Laboratory data

- Rh (fcc, Fm-3m, 4 atoms per cell): cell volume (lab-measured) 54.66 Å³, or 13.66 Å³ per atom